With r2SCAN+U, we obtain for Ra2PuSnO6 [Fm-3m, No. 225] a minimum Sn–O interatomic distance of 2.08 angstrom, a minimum Pu–O interatomic distance of 2.23 angstrom and a minimum Ra–O interatomic distance of 3.05 angstrom. Calculations on BaUNbO6 [P-31c] with r2SCAN+U yield a minimum Nb–O interatomic distance of 2.00 angstrom, a minimum U–O interatomic distance of 2.15 angstrom and a minimum Ba–O interatomic distance of 2.73 angstrom.